First-principles data

According to DFT (PBEsol), ordered Hf0.5Zr0.5Ag (P4mm) has a lowest optical phonon at the zone centre (negative if imaginary) of 118.6 cm⁻¹.
According to r2SCAN meta-GGA, MgCd2Zn3Se6 (P3m1) has a lowest optical phonon at the zone centre (negative if imaginary) of 25.44 cm⁻¹, a mean lattice thermal conductivity at 300 K of 5.697 W/(m K), a lattice thermal conductivity across the c axis at 300 K of 6.472 W/(m K) and a mean lattice thermal conductivity at 300 K with a single isotope of each element of 5.891 W/(m K).
According to SevenNet-l3i5 (machine-learned potential), strontium metaborate (Cccm) has a lowest optical phonon at the zone centre (negative if imaginary) of 37.31 cm⁻¹.
At the r2SCAN meta-GGA level, magnesium cyanamide (R-3m) ([11-20], [1-100] shear strain component = +1.5%) shows a lowest optical phonon at the zone centre (negative if imaginary) of 257.2 cm⁻¹, a mean electronic relative permittivity of 3.208 and a long-wavelength refractive index (mean over directions) of 1.791.